L10 CuAu by r²SCAN+rVV10 -> plasma frequency ωp along a 8.90 eV, unscreened plasma frequency along b 8.90 eV, ωp,c 8.62 eV, maximum plasma frequency over all directions 8.90 eV